formula; space group; functional; remark; result
ordered SiSe1.5S0.5; Fmm2; HSE06; -; "unit-cell volume 508.6 Å³; number of atoms in the cell 24"
YCoCH; P42/mmc; r2SCAN; -; "unit-cell volume 91.04 Å³; number of atoms in the cell 8"
Th3Co2Si2; Immm; PBE; -; unit-cell volume (14 atoms) 295.1 Å³
Cd5HgSTe5; Pmm2; MACE-MPA-0 (machine-learned potential); -; unit-cell volume (Z = 1) 417.7 Å³
NbNO5; P4/nmm; MACE-MPA-0 (machine-learned potential); -; "unit-cell volume 159.9 Å³; number of formula units Z 2"
Zr3CoZn2; P4/mmm; HSEsol; "not the ground state; doubtful"; unit-cell volume (6 atoms) 102.0 Å³
SiSnGe2O8; Cmmm; PBEsol; -; "unit-cell volume 232.1 Å³; number of formula units Z 2"
MgCdZr2Zn2; Imma; SOGGA11; -; "unit-cell volume 493.7 Å³; number of formula units Z 4"
Bi3SbS4O4; Amm2; MACE-MPA-0 (machine-learned potential); -; "unit-cell volume 447.5 Å³; number of formula units Z 2"
KGdGeS4; P21; r2SCAN+rVV10; -; "unit-cell volume 351.1 Å³; number of atoms in the cell 14"
W3Mo2Ni; Amm2; PET-OMat-S (machine-learned potential); -; "unit-cell volume 182.7 Å³; number of formula units Z 2"
Cd5MgSe4Te2; P3m1; PET-OMAD-S (machine-learned potential); -; "unit-cell volume 357.4 Å³; number of formula units Z 1; volume per atom 29.79 Å³"
Nb3Ni2; I4/mmm; r2SCAN; -; "unit-cell volume 148.7 Å³; number of atoms in the cell 10"
RbLiZnTeS; C2221; r2SCAN; -; "unit-cell volume 525.3 Å³; number of formula units Z 4"
CrCo2; Cmcm; MEAM (force field); -; "unit-cell volume 133.9 Å³; number of atoms in the cell 12"
CaMgNi3B; P6/mmm; r2SCAN; -; unit-cell volume (Z = 2) 165.4 Å³